DFT results

orthorhombic Cu$_3$Sn(001) on top of orthorhombic Sr$_2$PdO$_3$(001)
functional: r²SCAN+rVV10
remark: this method failed a lab check: work of separation
work of separation: 0.70 J/m²

R-3m CdCl2(0001) on R-3 MgPSe3(0001)
functional: r²SCAN+rVV10
work of separation: 0.232 J/m²
shortest distance across: 3.79 Å
interface dipole: -0.0315 eV